DFT results

Ni9Mg2Y (space group R-3m, No. 166) by DFT (r2SCAN) → principal EFG component V_zz at the Y site 5.92 ×10²¹ V/m², (V_xx − V_yy)/V_zz at the Y site 0.00, principal EFG component V_zz at the Mg site 0.08 ×10²¹ V/m², (V_xx − V_yy)/V_zz at the Mg site 0.00, magnitude of C_Q(Mg) 0.379 MHz, highest Mg NQR frequency 0.114 MHz